Simulation summary

Calculations on intermetallic IrCu2Zn (I-4m2, no. 119) with r2SCAN yield an E above hull of 70 meV per atom, a crystal binding energy relative to isolated atoms of 4.15 eV/atom, a N(E_F) of 0.46 per eV per atom, a γ_band of 4.36 mJ/(mol K²), a density ρ of 12.6 g/cc and a formation energy per atom including spin-orbit coupling of -0.046 eV/atom. With PBEsol+DMFT, we obtain for a (100) slab of lanthanum titanium germanide LaTiGe (P4/nmm, no. 129) (6.2 Å thick film) a γ of 8.562 mJ/(mol K²). With r2SCAN, we obtain for MoRhCu (Imm2) an E above hull of 82 meV per atom, a crystal binding energy relative to isolated atoms of 5.03 eV/atom, a N(E_F) of 0.60 per eV per atom, a γ_band of 4.26 mJ/(mol K²) and a density ρ of 10.7 g/cc. Calculations on rhombohedral BaTiO3 (4 GPa) with PBEsol yield a min. optical phonon freq. at Γ (imag. as negative) of 145.6 1/cm, a mean linear expansion coefficient α at 300 K of 4.460 ppm/°C, a linear thermal expansivity normal to the c-axis at 300 K of 5.854 ppm/°C, an α_c at 300 K of 1.673 ppm/°C, a mode-averaged Grüneisen parameter at T = 300 K of 0.759 and a C_p at 300 K of 101.00 J/(mol K). Experimentally, BaTiO3 (P4mm) at ambient pressure has a linear thermal expansion coefficient of 6 10⁻⁶/K (273 to 323 K), a linear thermal expansion coefficient of 15.7 10⁻⁶/K (single crystal, in the basal plane, 277 to 293 K), a linear thermal expansion coefficient of 6.4 10⁻⁶/K (along c) and a heat capacity of 97.69 J/(mol K) (298 K). Experimentally, BaTiO3 (tetragonal perovskite, P4mm) at ambient pressure has a Grüneisen parameter of 1 (293 K). Calculations on intermetallic RhPtSn2 (P-3m1, no. 164) with r2SCAN yield an E above hull of 0.0 meV per atom, a crystal binding energy relative to isolated atoms of 4.98 eV/atom, a N(E_F) of 0.38 per eV per atom, a γ_band of 3.56 mJ/(mol K²), a density ρ of 11.32 g/cc and a formation energy per atom including spin-orbit coupling of -0.544 eV/atom. With r2SCAN, harmonic, we obtain for the barium platinum gallium oxide Ba2PtGaO2 (P4/nmm, no. 129) an edge wavenumber ratio ν_high/ν_low for the first gap in the r2SCAN lattice vibration spectrum (1 in the absence of a gap) of 1.42, a r2SCAN-calculated energy of zero-point motion of 30.6 meV per atom and a DFT (r2SCAN) vibrational entropy at T = 298 K of 215.4 J/(mol K). With r2SCAN, we obtain for Ba3ScTe2O9 (P-3m1, no. 164) an E above hull of 116 meV per atom, a crystal binding energy relative to isolated atoms of 5.10 eV/atom, a N(E_F) of 0.12 per eV per atom, a γ_band of 4.2 mJ/(mol K²), a density ρ of 6.34 g/cc and a formation energy per atom including spin-orbit coupling of -2.412 eV/atom. With r2SCAN+rVV10, harmonic, we obtain for the lanthanum zinc oxide La5Zn2O2 (Ima2, no. 46) a phonon cutoff frequency from r2SCAN of 403 1/cm, a DFT (r2SCAN) vibrational entropy at T = 298 K of 360.9 J/(mol K), a largest-magnitude imaginary frequency in the r2SCAN phonon spectrum (shown as negative, 0 if none) of 0 1/cm, a one-dimensional root-mean-square displacement of zinc at 0 K from dispersion-corrected r2SCAN of 0.0546 Å, a mean vibration frequency of zinc atoms with the r²SCAN meta-GGA of 107 1/cm and a mean force constant of Zn (r2SCAN) of 51 N/m. With r2SCAN, we obtain for Ba2RhC2 (P-3m1) an E above hull of 0.0 meV per atom, a crystal binding energy relative to isolated atoms of 5.23 eV/atom, a N(E_F) of 0.81 per eV per atom, a γ_band of 9.60 mJ/(mol K²) and a density ρ of 5.66 g/cc. Calculations on intermetallic Ta3Mo (Fm-3m, no. 225) with PBEsol+DMFT yield a γ of 10.376 mJ/(mol K²). Calculations on intermetallic W3Ta (Pm-3n, no. 223) with PET-OMAD-S (machine-learned potential) yield a min. optical phonon freq. at Γ (imag. as negative) of 97.39 1/cm, a mean linear expansion coefficient α at 300 K of 4.967 ppm/°C, a mode-averaged Grüneisen parameter at T = 300 K of 1.649, a C_p at 300 K of 96.20 J/(mol K) and an entropy at 298.15 K of 141.52 J/(mol K). With r2SCAN, quasi-harmonic to first order, at constant pressure, with the electrons' part, if any, we obtain for ordered ScTe0.5Se0.5 (R3m, no. 160) a heat capacity at constant pressure at 300 K (r2SCAN) of 48.6 J/(mol K). With r2SCAN, we obtain for Ca6Au5P (Cmmm) an E above hull of 53 meV per atom, a crystal binding energy relative to isolated atoms of 3.64 eV/atom, a N(E_F) of 0.44 per eV per atom, a γ_band of 12.6 mJ/(mol K²), a density ρ of 7.50 g/cc and a formation energy per atom including spin-orbit coupling of -0.890 eV/atom. With r2SCAN, we obtain for BaZn3Ge2 (C2/m) an E above hull of 78 meV per atom, a crystal binding energy relative to isolated atoms of 2.67 eV/atom, a N(E_F) of 0.20 per eV per atom, a γ_band of 2.76 mJ/(mol K²) and a density ρ of 6.32 g/cc. Calculations on Ba2CoTeO6 (Fm-3m, no. 225) with r2SCAN+U yield a C_V at 50 K of 39 J/(mol K), a C_V at 100 K of 100 J/(mol K), a C_V at 200 K of 170 J/(mol K), a C_V at 298 K of 204 J/(mol K), a C_V at 600 K of 236 J/(mol K) and a C_V at 1000 K of 244 J/(mol K). Calculations on Ni6ZnGa5 (Cmmm) with r2SCAN yield an E above hull of 29 meV per atom, a crystal binding energy relative to isolated atoms of 3.99 eV/atom, a N(E_F) of 0.44 per eV per atom, a γ_band of 12.5 mJ/(mol K²) and a density ρ of 8.93 g/cc.